Formula; Symmetry; System; Method; Remark; Result
La₃In₃AlGe₂; P-62m; -; r2SCAN meta-GGA; -; "n(In 5p) per atom summed over filled states 1.9; centroid of the occupied In 5p PDOS (EF = 0) -3.21 eV; n(Al 3p) per atom summed over filled states 2.0; centroid of the occupied Al 3p PDOS (EF = 0) -3.55 eV; n(Ge 4s) per atom summed over filled states 1.4; centroid of the occupied Ge 4s PDOS (EF = 0) -8.55 eV"
Pm-3m ScPt(110) on R-3m CuInO2(01-12); -; -; r2SCAN+rVV10; this method failed a lab check: work of separation; work of separation W_sep 2.18 J/m^2
Ba₂CuO₃; Immm; (101)-oriented surface, Ba termination above O; r2SCAN meta-GGA; The ionisation energy lies outside the usual range, so it may be wrong; "bulk CBM minus lowest unoccupied surface-state energy 0.10 eV; mean of the two principal surface stresses (tension positive) 1.2 N/m"
Ca₂Ni₂Ir; C2/c; -; r2SCAN meta-GGA; -; "principal EFG component Vzz at the Ca site -2.31 ×10²¹ V/m²; quadrupole asymmetry parameter for calcium 0.67; unsigned quadrupole coupling constant (QCC) of Ca 2.28 MHz; highest zero-field quadrupole resonance frequency of the Ca nuclei 0.465 MHz; principal EFG component Vzz at the Ni site 3.36 ×10²¹ V/m²"
PdPt5Zn6; P2/m; -; r2SCAN meta-GGA; -; "second-order elastic constant C11 295 GPa; second-order elastic constant C12 140 GPa; second-order elastic constant C13 131 GPa; second-order elastic constant C22 316 GPa; second-order elastic constant C23 131 GPa; second-order elastic constant C33 309 GPa"
Ca₂MgIn₆; P6/mmm; -; r2SCAN meta-GGA; -; "imaginary part of the interband dielectric function at 3 eV 9.2; imaginary part of the interband dielectric function at 5 eV 3.4"
Ti₂O₃(0001)/PbS(111); -; -; r2SCAN+rVV10; -; shortest interfacial contact distance 2.27 Å
Sb2Se2S; R3m; -; HSE06+SOC; -; "undoped Seebeck coefficient at 300 K in the density-of-states scattering model -663 μV/K; undoped Seebeck coefficient at 600 K in the density-of-states scattering model -408 μV/K; undoped Seebeck coefficient at 900 K in the density-of-states scattering model -293 μV/K"
MgIn₂N₂; R-3m; -; Boltzmann equation in r2SCAN; -; "coherence fraction κC/(κP + κC) at 300 K from r2SCAN BTE calculations 1.70 %; anisotropy factor κ_lat(max)/κ_lat(min) at T = 300 K from the BTE with the r2SCAN meta-GGA 1.07; smallest principal value of the lattice thermal conductivity tensor at 300 K from the Boltzmann transport equation with r²SCAN 9.24 W/m-K; average frequency-normalised phonon linewidth at 300 K (Boltzmann transport, r2SCAN) 2.78 %; Tr(κL)/3 (r2SCAN, T = 300 K) 9.66 W/m-K"
Mo₂W₂Ir₂PtAg; Pm; 2/2 superlattice; r2SCAN meta-GGA; -; "average distance between Mo and its 12 nearest neighbours 2.780 Å; average distance between W and its 12 nearest neighbours 2.780 Å"
Mg₃Y₂CuAu; Amm2; -; rMS-RPBEl; -; "N(E) within ~0.4 eV of EF 0.645 states/eV per atom; ΔH_mix relative to Mg₃Y₂Cu₂ (Cmmm) and Mg₃Y₂Au₂ (Cmmm) -6.238 meV per atom"
NiMn₅O₁₂; C2/m; -; r2SCAN+U+rVV10; -; "rate of change of the band gap with pressure -42.2 meV/GPa; computed band gap volume deformation potential 1.88 eV; fractional change in magnetic moment per fractional change in volume 0.11; K 44.6 GPa"
Fr₂PBr₅; I4mm; -; r2SCAN+rVV10; -; E_f -1.2 eV/atom
gamma-GeSe; P63mc; -; r2SCAN+SOC; -; "valence-band spin splitting Δv 10 meV; valence-band linear Rashba/Dresselhaus spin-splitting coefficient 0.12 eV Å; conduction-band spin splitting 3 meV"
Ga3AlN4; P-43m; electrons; r2SCAN+SOC; -; "largest ratio of power factor to scattering time at 300 K 1.9 ×10¹⁰ W/(m K² s); largest ratio of power factor to scattering time at 600 K 5.3 ×10¹⁰ W/(m K² s); largest ratio of power factor to scattering time at 900 K 9.5 ×10¹⁰ W/(m K² s)"
RbCeTe₂; R-3m; -; r2SCAN+rVV10; -; "n(Rb 4p) per atom summed over filled states 6.0; centre of gravity of the occupied Rb 4p states with respect to the top of the valence band -11.55 eV; n(Ce 5d) per atom summed over filled states 1.8; n(Ce 4f) per atom summed over filled states 1.2; centre of gravity of the occupied Ce 4f states with respect to the top of the valence band -0.16 eV; n(Te 5s) per atom summed over filled states 1.7"